Computed values

Na3CrPu2Se6 [C2/m] by r2SCAN → mean Bader basin volume V_Bader of Na 9.8 Å^3, mean Bader basin volume V_Bader of Cr 11.7 Å^3, mean Bader basin volume V_Bader of Pu 21.4 Å^3, mean Bader basin volume V_Bader of Se 36.0 Å^3
Bi2ZnSc6 [P-62m, #189] by r2SCAN → mean Bader basin volume V_Bader of Sc 15.3 Å^3, mean Bader basin volume V_Bader of Zn 36.0 Å^3, mean Bader basin volume V_Bader of Bi 43.1 Å^3
VNb6Tl2Cl18 [R-3, #148] by r²SCAN+U → mean Bader basin volume V_Bader of Tl 30.6 Å^3, mean Bader basin volume V_Bader of Nb 13.8 Å^3, mean Bader basin volume V_Bader of V 12.2 Å^3, mean Bader basin volume V_Bader of Cl 25.7 Å^3
NpCsTeSe [R3m, #160] by r²SCAN+rVV10 → mean Bader basin volume V_Bader of Cs 39.5 Å^3, mean Bader basin volume V_Bader of Np 23.4 Å^3, mean Bader basin volume V_Bader of Te 46.5 Å^3, mean Bader basin volume V_Bader of Se 40.0 Å^3
ZnMoTi3 [Cmcm, #63] by r2SCAN → mean Bader basin volume V_Bader of Ti 12.7 Å^3, mean Bader basin volume V_Bader of Mo 23.0 Å^3, mean Bader basin volume V_Bader of Zn 17.4 Å^3
Rh4AsP [R-3m, #166] by r2SCAN → mean Bader basin volume V_Bader of Rh 15.7 Å^3, mean Bader basin volume V_Bader of As 13.1 Å^3, mean Bader basin volume V_Bader of P 11.9 Å^3
Bi2Mg2Yb [P-3m1, #164] by r²SCAN+rVV10 → mean Bader basin volume V_Bader of Yb 19.4 Å^3, mean Bader basin volume V_Bader of Mg 8.1 Å^3, mean Bader basin volume V_Bader of Bi 55.3 Å^3
Zn2SrRb2S4 [C2/m, #12] by r²SCAN+rVV10 → mean Bader basin volume V_Bader of Rb 28.2 Å^3, mean Bader basin volume V_Bader of Sr 18.1 Å^3, mean Bader basin volume V_Bader of Zn 13.4 Å^3, mean Bader basin volume V_Bader of S 32.7 Å^3
Ir4FeLa2Ge3 [P-4m2, #115] by r2SCAN → mean Bader basin volume V_Bader of La 20.1 Å^3, mean Bader basin volume V_Bader of Fe 12.2 Å^3, mean Bader basin volume V_Bader of Ir 22.2 Å^3, mean Bader basin volume V_Bader of Ge 14.7 Å^3
InCr3S5 [C2/m] by r2SCAN → mean Bader basin volume V_Bader of In 28.7 Å^3, mean Bader basin volume V_Bader of Cr 9.5 Å^3, mean Bader basin volume V_Bader of S 23.0 Å^3
PuPbK2S4 [P2/m, #10] by r²SCAN+rVV10 → mean Bader basin volume V_Bader of K 21.3 Å^3, mean Bader basin volume V_Bader of Pb 24.6 Å^3, mean Bader basin volume V_Bader of Pu 19.4 Å^3, mean Bader basin volume V_Bader of S 32.6 Å^3
Rb5Ni2O4 [P-1] by r2SCAN → mean Bader basin volume V_Bader of Rb 26.9 Å^3, mean Bader basin volume V_Bader of Ni 20.6 Å^3, mean Bader basin volume V_Bader of O 18.0 Å^3
W2CeBaN6 [Amm2, #38] by r2SCAN → mean Bader basin volume V_Bader of Ba 21.6 Å^3, mean Bader basin volume V_Bader of Ce 16.9 Å^3, mean Bader basin volume V_Bader of W 10.6 Å^3, mean Bader basin volume V_Bader of N 13.5 Å^3